| compound | space group | case | functional | remark | result |
|---|---|---|---|---|---|
| CsK2Br3 | Immm | - | DFT-LDA | - | mean high-frequency relative permittivity 2.629; long-wavelength index of refraction (isotropic average) 1.621 |
| LiCuAl2S4 | I-4 | - | r2SCAN+D4 | - | mean high-frequency relative permittivity 4.971; long-wavelength index of refraction (isotropic average) 2.229; linear birefringence (e-ray index minus o-ray index) -0.026 |
| Ca2MgAsSb | Cmc21 | - | GGA-PBEsol | doubtful | mean high-frequency relative permittivity 10.11; long-wavelength index of refraction (isotropic average) 3.179 |
| Ag2B2SeS3 | P1 | - | GGA-PBEsol | - | mean high-frequency relative permittivity 6.612; long-wavelength index of refraction (isotropic average) 2.571 |
| K4Se3S | P3m1 | - | r2SCAN+D3(BJ) | - | mean high-frequency relative permittivity 3.627; long-wavelength index of refraction (isotropic average) 1.905 |
| half-Heusler VCoGe | - | - | GGA-PBEsol | doubtful | mean high-frequency relative permittivity 28.00; Tr(κL)/3 at 300 K 29.79 W m-1 K-1; average κL at 300 K (isotopically pure) 31.52 W m-1 K-1; long-wavelength index of refraction (isotropic average) 5.292 |
| cubic Hf3N4 | - | -3% uniaxial strain along [110] | r²SCAN | doubtful | mean high-frequency relative permittivity 10.13; long-wavelength index of refraction (isotropic average) 3.183 |
| weberite Sr2Sb2O7 | - | -0.8% biaxial strain in the (001) plane | r2SCAN+D4 | - | mean high-frequency relative permittivity 3.673; long-wavelength index of refraction (isotropic average) 1.917 |